LDA gives NaLiSe2 (P63/mmc) a conventional cell volume of 165.3 Å³, a number of formula units Z of 2 and a volume per atom of 20.66 Å³.